Compound & Space group & Case & Functional & Remark & Result \\
\hline
monoclinic SrTaF$_{7}$ & P2$_{1}$/m & tantalum antisite on the strontium site ($\mathrm{Ta_{Sr}}$) & HSE06 & further charges may be stable & (3+/2+) CTL above the VBM 5.18 eV; (3+/2+) CTL below the CBM 2.66 eV; (2+/+) CTL above the VBM 6.27 eV; (2+/+) CTL below the CBM 1.57 eV \\
Ca2PtScO6 & P21/c & - & r2SCAN & - & √⟨u²⟩ per Cartesian component for Ca at 298 K 0.084 Å; √⟨u²⟩ per Cartesian component for Pt at 298 K 0.050 Å; √⟨u²⟩ per Cartesian component for Sc at 298 K 0.064 Å; √⟨u²⟩ per Cartesian component for O at 298 K 0.082 Å \\
Ta5Ti3C4 & Cm & - & r2SCAN & - & average distance d$_{avg}$ from Ti to the 3 nearest atoms 2.164 Å; average distance d$_{avg}$ from Ta to the 3 nearest atoms 2.170 Å \\
triclinic Na$_{4}$Si$_{2}$Te$_{5}$ & P-1 & - & r²SCAN+rVV10 & - & minimum Si–Si interatomic distance 2.35 Å; distance between the nearest silicon and tellurium atoms 2.49 Å; distance between the nearest sodium and tellurium atoms 3.11 Å \\
orthorhombic Ag$_{3}$NbTe$_{2}$S$_{2}$ & Cmm2 & - & r²SCAN+rVV10 and r²SCAN & - & C11 52.4 GPa; C12 22.0 GPa; C13 12.6 GPa; C22 44.7 GPa; C23 11.7 GPa; C33 51.1 GPa \\
monoclinic Cs$_{2}$RbKHf$_{2}$Mo$_{2}$N$_{8}$ & P2$_{1}$ & (10-1) facet & r2SCAN & - & γ$_{surf}$ 1.23 J/m^2 \\
tetragonal BaMgPt$_{2}$Zn & I-4m2 & - & SCAN & - & atomic volume 21.3 Å^3/atom \\
C24H36CoN2O8 & P1 & - & r²SCAN+rVV10 & - & saturation magnetisation μ_0M_s 0.057 T \\